With PBE, we obtain for D022 Al3Ti (No. 139) a volume of the unit cell of 127.4 Å³ and a number of formula units Z of 2.

Calculations on triclinic Al7GaGd8O24 (No. 2) with r2SCAN yield a cell volume V of 419.2 Å³ and a number of formula units Z of 1.

With r2SCAN, we obtain for scheelite WCaO4 a conventional cell volume of 311.7 Å³ and a number of formula units Z of 4.

With r2SCAN+rVV10, we obtain for rhombohedral Nb6LaRbCl18 (No. 146) a unit cell volume (hexagonal axes, 78 atoms) of 1949 Å³ and a volume per atom of 24.99 Å³.

With PBEsol, we obtain for tetragonal P2O2Se (No. 139) a cell volume V of 122.1 Å³ and a number of atoms in the cell of 10.

With PBE, we obtain for HfTiSi2 (P21/m) a unit cell volume of 129.0 Å³ and a number of formula units Z of 2.

With PBEsol, we obtain for cubic Pd2Li6H7 (No. 225) a cell volume of 489.0 Å³, a number of formula units Z of 4 and a volume per atom of 8.150 Å³.

Calculations on orthorhombic NbRuO4 (No. 65) with r2SCAN yield a unit cell volume (Z = 2) of 135.2 Å³.

Calculations on tetragonal W2Ti2CN (No. 119) with PBEsol yield a unit-cell volume of 148.2 Å³ and a number of formula units Z of 2.

With MACE-MPA-0 (machine-learned potential), we obtain for tetragonal InCuCo2 (No. 123) (remark: doubtful: it relaxed to a cell whose proportions differ from the given one's by over 8%) a unit cell volume of 54.14 Å³ and a number of atoms in the cell of 4.

Calculations on trigonal GaCuO2 (No. 156) with PBE+D3(BJ) yield a unit cell volume (12 atoms) of 140.7 Å³ and a volume per atom of 11.73 Å³.

With r2SCAN, we obtain for orthorhombic TaLi3S4 (No. 31) a volume of the conventional unit cell of 349.3 Å³ and a number of atoms in the cell of 16.